DFT results

r2SCAN meta-GGA gives orthorhombic calcium uranium phosphide CaU3P4 in Cmmm a Fermi-level DOS projected onto Ca 3d orbitals (per eV per Ca atom) of 0.23, a Fermi-level DOS projected onto U 6d orbitals (per eV per U atom) of 0.31, a Fermi-level DOS projected onto U 5f orbitals (per eV per U atom) of 1.43 and a Fermi-level DOS projected onto P 3p orbitals (per eV per P atom) of 0.089.